Computed values

1. tetragonal K2PtCl4(100)/trigonal Ge2As2Te5(0001) stack: r2SCAN+rVV10 with HSE06 band edges valence offset (film less substrate) -0.961 eV, conduction offset (film less substrate) 1.66 eV
2. rhombohedral Cs2O(0001)/cubic Rb2PbCl6(111) stack: r2SCAN+rVV10 with HSE06 band edges valence offset (film less substrate) 1.40 eV, conduction offset (film less substrate) 1.39 eV
3. GaSe(0001) [P63/mmc]/hexagonal ZnS(0001)A [4H polytype] stack: r2SCAN+rVV10 with HSE06 band edges valence offset (film less substrate) 1.46 eV, conduction offset (film less substrate) -0.19 eV
4. trigonal CaZn2As2(0001)/tetragonal CuBSe2(110) stack: r2SCAN+rVV10 with HSE06 band edges valence offset (film less substrate) 0.95 eV, conduction offset (film less substrate) -0.18 eV
5. trigonal Nd2O2Se(0001)/cubic BaSnO3(100) stack: r2SCAN+rVV10 with HSE06 band edges (remark: 4f levels left out) valence offset (film less substrate) 2.21 eV, conduction offset (film less substrate) 2.61 eV
6. B1 LiF(100)/sillenite-type Bi12SiO20(100) stack, lattice match 2: r2SCAN+rVV10 with HSE06 band edges valence offset (film less substrate) -2.80 eV, conduction offset (film less substrate) 5.68 eV
7. Fm-3m CaS(100) on Fd-3m C(100): r2SCAN+rVV10 with HSE06 band edges valence offset (film less substrate) -1.04 eV, conduction offset (film less substrate) -2.95 eV
8. Fm-3m KCl(100) on P4/nmm Ba2OTe(001): r2SCAN+rVV10 with HSE06 band edges valence offset (film less substrate) -2.99 eV, conduction offset (film less substrate) 1.19 eV